TaIrO4 (C2/m); DFT-HSE06; shortest interatomic distance 1.781 Å
V9Mo2 (C2/m); DFT-r2SCAN; shortest interatomic distance 2.509 Å
Sc5Ga2N7 (C2/m); DFT-HSE06; shortest interatomic distance 2.084 Å